| crystal | symmetry | case | theory | remark | surface energy γ [J m⁻²] |
|---|---|---|---|---|---|
| Cu2 Zn1 | P-3m1 | (01-11) face | DFT (r2SCAN) | - | 1.24 |
| Nb3 Sn2 Ti3 | R32 | (12-32) face | DFT (r2SCAN) | - | 1.85 |
| SrNiO3 (strontium nickelate) | Pnma | (001) face, 5.3 Å film | MACE-MPA-0 (machine-learned potential) | doubtful | 1.05 |
| As2 Mo1 Nb1 S4 | P-1 | (001) face | DFT (r2SCAN) | - | 0.05 |
| As2 Pd1 Pt1 Sr1 | P2_1/c | (302) face | r2SCAN+rVV10 | - | 0.92 |
| MnP-type palladium monosilicide | Pnma | (110) face, 5.8 Å film | r2SCAN+SOC | doubtful: it includes the strain energy of another functional's geometry | 1.44 |
| Cu2 In1 Tm2 | P4/mbm | (110) face, a half-occupied layer of In termination above Tm | DFT (r2SCAN) | - | 1.44 |
| arsenopyrite-type RuSbS | - | (11-1) face | r2SCAN+rVV10 | - | 1.51 |
| Hg4 Ni1 | Im-3m | (211) face, a half-occupied layer of Hg termination above NiHg2 | DFT (r2SCAN) | - | 0.76 |
| Ga2 Y1 Zn1 | Cmcm | (111) face | DFT (r2SCAN) | - | 1.19 |
| Cu2 Ga1 Te3 | Cc | (110) face | r2SCAN+rVV10 | - | 0.55 |
| Se1 Y2 Zn1 | Cmcm | (010) face | DFT (r2SCAN) | - | 0.50 |
| In3 N2 Sr7 | Cmmm | (110) face | DFT-PBEsol | - | 0.64 |
| Nb2 Os1 Tc1 | Fm-3m | (331) face | DFT (r2SCAN) | - | 2.76 |
| B8 V3 | C2/m | (001) face | DFT-PBEsol | - | 2.85 |
| Ta2FeOsAl2 | P21/m | (110) surface | DFT (r2SCAN) | - | 2.68 |
| As1 Na2 Tl1 | P2_1/m | (010) face, 11.3 Å film | DFT (LDA) | doubtful: it includes the strain energy of another functional's geometry | 0.51 |
| LaOS | Cmce | (311) surface | DFT (r2SCAN) | - | 0.69 |
| S2 Se1 Zn3 | Imm2 | (010) face | DFT (r2SCAN) | - | 0.48 |
| Ag1 Sr1 Te3 V1 | P2_1/m | (010) face, 8.4 Å film | DFT (r2SCAN) | doubtful: it includes the strain energy of another functional's geometry | 0.45 |
| BiInO3 | Pnma | (001) surface, 8.4 Å film | MACE-MPA-0 (machine-learned potential) | - | 0.74 |
| Ag1 O8 Rh1 S2 | C2/m | (101) face, O termination above 3 O | DFT (r2SCAN) | - | 0.53 |
| Cs(C2HO4)(C2H2O4)·2H2O | P-1 | (10-1) face, a half-occupied layer of H termination above O, a half-occupied layer of H and Cs | r2SCAN+rVV10 | - | 0.25 |
| C2 Hf1 Ta1 | I4_1/amd | (100) face | DFT (r2SCAN) | - | 1.72 |
| Bi1 Br4 O4 Sb3 | Amm2 | (013) face | r2SCAN+rVV10 | - | 0.39 |
| Se3 Sn1 | P2_1/m | (101) face | r2SCAN+rVV10 | - | 0.24 |
| Al1 Rh2 Ti1 | I4/mmm | (100) face, 8.2 Å film | DFT (r2SCAN) | - | 2.34 |
| Fe1 Pd1 Sb4 | P2_1/c | (001) face, 6.4 Å film | DFT (r2SCAN) | doubtful: it includes the strain energy of another functional's geometry | 0.45 |
| C9H10CeNO12 | P-1 | (100) face, H termination above O (out of HO), H (out of HO) and 2 O | r2SCAN+rVV10 | - | 0.27 |
| Fe3 Ge4 Ni17 | P-62m | (0001) face | DFT (r2SCAN) | - | 1.72 |
| β-zinc oxalate | - | (011) face, O termination above O and C | DFT (r2SCAN) | - | 0.23 |
| Hf1 Mg3 Pd4 | P4/mmm | (110) face, 11.5 Å film | MS-PBEl | doubtful: it includes the strain energy of another functional's geometry | 1.26 |